Computed values

## Na2Si3O7·H2O (#14)
r²SCAN results
modulus of rigidity (G): 29.3 GPa
Young's modulus of elasticity: 71.4 GPa
Poisson coefficient: 0.22
density ρ: 2.35 g/cm³
bulk modulus B: 41.4 GPa
AU: 0.37

## Y3PdPt8 (R3m)
r²SCAN results
modulus of rigidity (G): 71.4 GPa
Young's modulus of elasticity: 188 GPa
Poisson coefficient: 0.32
density ρ: 14.7 g/cm³
bulk modulus B: 174 GPa
AU: 0.22

## Be2BO6N (#1)
r2SCAN+rVV10 results
modulus of rigidity (G): 28 GPa
Young's modulus of elasticity: 72 GPa

## Y3AgN (Imma)
r²SCAN results
modulus of rigidity (G): 45.7 GPa
Young's modulus of elasticity: 117 GPa
Poisson coefficient: 0.28
density ρ: 5.96 g/cm³
bulk modulus B: 89.7 GPa
AU: 0.14